First-principles data

| compound | symmetry | theory | result |
|---|---|---|---|
| tetragonal Hf1 Mo1 Ni1 Ti1 | P4mm, no. 99 | r2SCAN | states at Fermi level with spin-orbit coupling 0.80 per eV per atom |
| trigonal Au1 Bi1 Te1 | P3m1, no. 156 | r²SCAN+rVV10 | states at Fermi level with spin-orbit coupling 0.39 per eV per atom |
| Y3ScSb2 | Ibam | r²SCAN+rVV10 | states at Fermi level with spin-orbit coupling 0.63 per eV per atom |
| orthorhombic Ba6 In2 Sn1 | Immm, no. 71 | r2SCAN | states at Fermi level with spin-orbit coupling 0.75 per eV per atom |
| monoclinic Ag8 Se2 Te1 | Cm, no. 8 | r2SCAN | states at Fermi level with spin-orbit coupling 0.08 per eV per atom |
| tetragonal As2 Hf1 Sc1 Ti2 | I4mm, no. 107 | r2SCAN | states at Fermi level with spin-orbit coupling 0.42 per eV per atom |
| tetragonal Co1 Ir6 Ti1 | P4/mmm, no. 123 | r2SCAN | states at Fermi level with spin-orbit coupling 0.75 per eV per atom; cohesive energy with spin-orbit coupling 6.30 eV/atom |
| monoclinic Ga1 Pt2 Sr2 | C2/c, no. 15 | r2SCAN | states at Fermi level with spin-orbit coupling 0.21 per eV per atom |